First-principles data

According to r²SCAN+rVV10 shifted to the HSE06 gap, C<sub>16</sub>H<sub>22</sub>N<sub>10</sub>O<sub>10</sub> (space group P-1, triclinic) has a refractive index at 589 nm (at 8° from a) of 1.60, a refractive index at 589 nm (at 32° from b) of 1.82 and a refractive index at 589 nm (at 14° from c) of 1.98.
At the r²SCAN+rVV10 level, AgZnInTe<sub>3</sub> (space group Cm, monoclinic) shows a formation energy of -0.38 eV per atom.
At the r²SCAN with HSE06 band edges level, S on O's site in HfOS (space group P213) (in the growth that favours it most) (remark: further charges may be stable) shows a formation energy with Fermi level at valence band top (charge 0) of 1.59 eV and a formation energy with Fermi level at valence band top (charge -1) of 5.66 eV.
According to DFT (r2SCAN), KZrSnF7 (space group Pmna) has a quadrupole coupling size (Zr) of 17.0 MHz, a highest NQR line (Zr) of 4.83 MHz, a field gradient Vzz (Sn) of -20.1 ×10²¹ V/m² and a field gradient's asymmetry (Sn) of 0.18.